DFT results

At the r2SCAN level, monoclinic CaTiSi2O7 [C2] shows a hole Fröhlich coupling constant of 5.45, a hole polaron binding energy of 428 meV and an effective longitudinal optical phonon frequency of 70 meV.
At the r2SCAN+rVV10 and r2SCAN level, rhombohedral mercury gallium selenide HgGa2Se2 [R-3m] shows a hole Fröhlich coupling constant of 0.467, a hole polaron binding energy of 14 meV, a polaron-renormalised hole mass of 0.37 m_0 and an effective longitudinal optical phonon frequency of 29 meV.
At the r2SCAN level, triclinic Ba3Nb2O2(PO4)4 [P-1] shows a hole Fröhlich coupling constant of 7.42 and an effective longitudinal optical phonon frequency of 52 meV.
At the r2SCAN level, rhombohedral barium zirconium oxide Ba4ZrO6 [R-3c] shows a hole Fröhlich coupling constant of 3.93, a hole polaron binding energy of 227 meV, a polaron-renormalised hole mass of 3.9 m_0 and an effective longitudinal optical phonon frequency of 55 meV.
According to r2SCAN, orthorhombic calcium magnesium chromium nitride Ca2MgCrN4 [Pmn2_1] has a hole Fröhlich coupling constant of 2.15, a hole polaron binding energy of 154 meV, a polaron-renormalised hole mass of 3.2 m_0 and an effective longitudinal optical phonon frequency of 69 meV.
At the r2SCAN level, monoclinic barium vanadium oxide BaV2O6 [P2_1/c] shows a hole Fröhlich coupling constant of 4.74, a hole polaron binding energy of 244 meV and an effective longitudinal optical phonon frequency of 51 meV.
At the r2SCAN+rVV10 and r2SCAN level, Pb9(ClO4)2F16 [R-3] shows a hole Fröhlich coupling constant of 23.3 and an effective longitudinal optical phonon frequency of 36 meV.
According to r2SCAN, B2AsP [I-42d] has a hole Fröhlich coupling constant of 0.008 and a hole polaron binding energy of 0.71 meV.
According to r2SCAN, orthorhombic indium niobium oxide InNbO4 [Pnc2] has a hole Fröhlich coupling constant of 3.29, a hole polaron binding energy of 258 meV, a polaron-renormalised hole mass of 5.4 m_0 and an effective longitudinal optical phonon frequency of 75 meV.
At the r2SCAN level, YAgW2O8 [C2/m] shows a hole Fröhlich coupling constant of 5.76 and an effective longitudinal optical phonon frequency of 52 meV.
At the r2SCAN level, SrLa2F8 [Cm] shows a hole Fröhlich coupling constant of 9.31 and an effective longitudinal optical phonon frequency of 48 meV.
According to r2SCAN, triclinic RuGe4P4 [P1] has a hole Fröhlich coupling constant of 0.270, a hole polaron binding energy of 8.7 meV, a polaron-renormalised hole mass of 1.2 m_0 and an effective longitudinal optical phonon frequency of 32 meV.